Simulation summary

We ran r²SCAN+rVV10 on W9Re in P4/mmm (partner: MgO(001)) and found that its work of adhesion to the MgO(001) surface from r2SCAN with the rVV10 van der Waals correction is 2.87 J/m².